Computed values

Rb2UNbO6 [Fm-3m]; r2SCAN+U shifted to the HSE06 gap; photon energy at which the direct absorption coefficient reaches 10 μm⁻¹: 4.54 eV; optical absorption coefficient for vertical transitions at a wavelength of 589 nm: 0.00 per μm; ideal solar cell efficiency for a 0.5 μm thick absorber with direct absorption only: 0.2 %
bilayer with WS2 on top of TiNBr; r2SCAN+rVV10 with HSE06 band edges; E_c(WS2) - E_c(TiNBr): 1.54 eV
W2O2Te3Se4Cl8 [Cc]; r2SCAN+U+rVV10; minimum W–O interatomic distance: 1.75 Å; minimum W–Cl interatomic distance: 2.35 Å; minimum Te–Se interatomic distance: 2.49 Å
Ni2IrSb6 [P-31m]; DFT (r2SCAN); C11: 207 GPa; C12: 67.2 GPa; C13: 72.2 GPa; C33: 144 GPa; C44: 89.4 GPa; C15: 8.6 GPa
Sr2Pd4Sb3P [P-4m2]; DFT (r2SCAN); wavelength of the reflectance dip: 420 nm; reflectivity at the dip: 22 %
Ca2Ni2Al3 [C2/m]; DFT (r2SCAN); calculated bandgap energy: 0.00 eV
CaAs [P-62m]; r2SCAN+rVV10; B/G ratio: 1.56; longitudinal elastic wave velocity (v_l): 5.12 km s⁻¹; shear-wave speed c_s: 3.01 km s⁻¹; Debye velocity: 3.34 km s⁻¹; θ_D: 335 K; minimum lattice thermal conductivity: 0.71 W/(m K)
Hf0.65Sc0.35O0.73N0.73 glass; r2SCAN+rVV10 (remark: a learned potential made the glass); electronic dielectric constant ε_el: 5.96; static dielectric constant ε_0: 26.1
AgMnO2 [C2/m]; r2SCAN+U; ΔE_hull: 0.0 meV/atom; mass density: 6.42 g/cm³
Li2PuMo2O10 [P-1]; r2SCAN+U; mean Bader charge on lithium atoms: 0.92 e; mean Bader charge on plutonium atoms: 2.82 e; mean Bader charge on molybdenum atoms: 2.79 e; mean Bader charge on oxygen atoms: -1.02 e
LiZrIrSn [F-43m]; DFT (PBEsol); min. optical phonon freq. at Γ (imag. as negative): 155.7 1/cm; direction-averaged optical dielectric constant: 16.88; long-wavelength index of refraction (isotropic average): 4.108; optical anisotropy Δn (n_e − n_o): 0.000
La3Rh9SiB5 [P-6m2]; DFT (r2SCAN); shear modulus G: 90 GPa; elastic modulus (E): 234 GPa
CaCd2La [Fm-3m]; DFT (PBEsol); mass density: 6.016 g/cm³; average nearest-neighbor distance: 3.308 Å; lattice parameter a: 7.639 Å; mean Cd-site bond distance (CN = 8): 3.308 Å
TiTa3Co2 [Fmm2]; DFT (r2SCAN); density of states at the Fermi level: 0.82 per eV per atom
Y2ScInN4 [C2/m]; PET-OMat-S+D3(BJ) (machine-learned potential); min. optical phonon freq. at Γ (imag. as negative): 113.4 1/cm
langbeinite (sulfate of potash magnesia); DFT (r2SCAN); calculated lowest direct bandgap: 6.56 eV